Q: What does r2SCAN give for La2PdAs2 (space group No. 194)?
A: The unit-cell volume is 253.9 Å³ and the number of formula units Z is 2.

Q: What does r2SCAN+U give for Na4Li2Fe3(PO4)4 (space group No. 2)?
A: The unit-cell volume is 316.1 Å³, the number of formula units Z is 1 and the volume per atom is 10.90 Å³.

Q: What does r2SCAN give for BaCN2 (space group No. 166)?
A: The unit cell volume (hexagonal axes) is 245.3 Å³, the number of formula units Z is 3 and the volume per atom is 20.44 Å³.

Task: estimate the r2SCAN result for La2CP3 (space group No. 44).
Answer: cell volume 247.9 Å³ and number of formula units Z 2

Task: estimate the PET-OMAD-S (machine-learned potential) result for Mg4IrPtIn2 (space group No. 187).
Answer: conventional cell volume (8 atoms) 153.3 Å³ and volume per atom 19.16 Å³

Q: What does r2SCAN give for Ir4Pb3Ge (space group No. 25)?
A: The unit cell volume is 159.0 Å³, the number of formula units Z is 1 and the volume per atom is 19.88 Å³.

Task: estimate the SOGGA result for Hf3Co2Si2Ge (space group No. 36).
Answer: cell volume V 477.8 Å³ and number of formula units Z 4

Task: estimate the r2SCAN result for Zr2Al (space group I4/mcm).
Answer: cell volume V (12 atoms) 252.2 Å³

Q: What does r2SCAN+rVV10 give for Cs3BaCa2I9 (space group P-3m1)?
A: The volume of the unit cell (Z = 1) is 747.8 Å³.

Task: estimate the LDA result for ordered Sn0.5Ge0.5O2 (space group No. 65).
Answer: unit cell volume 125.7 Å³ and number of atoms in the cell 12

Task: estimate the r2SCAN result for Ta5C3 (space group No. 12).
Answer: cell volume V (Z = 12) 1264 Å³

Q: What does HSE06 give for V2MoPd (space group No. 129)?
A: The unit-cell volume is 112.9 Å³, the number of atoms in the cell is 8 and the volume per atom is 14.11 Å³.